Calculated properties

## triclinic C10H8O4 (P-1)
HSE06 hybrid DFT results
calculated least direct gap: 2.73 eV
calculated band gap with spin-orbit coupling: 2.73 eV

## tetragonal gallium nitride (P42/mnm)
r2SCAN meta-GGA results
lattice thermal conductivity in its best direction at 300 K by the Boltzmann equation in r2SCAN: 183.46 W/(m K)